DFT results

DFT (r2SCAN) run on KFeZrS3 (Cmcm) finished: μ_0M = 0.27 T, spin polarization ratio at the Fermi level = -100 %
DFT (r2SCAN) run on Ni8PtB2 (C2/m) finished: μ_0M = 0.070 T, spin polarization ratio at the Fermi level = -17 %
r2SCAN+U run on Mn5(HAsO4)2(AsO4)2·10H2O (P-1) finished: μ_0M = 0.10 T
DFT (r2SCAN) run on IrPtCu2 (R-3m) finished: μ_0M = 0.089 T, spin polarization ratio at the Fermi level = -27 %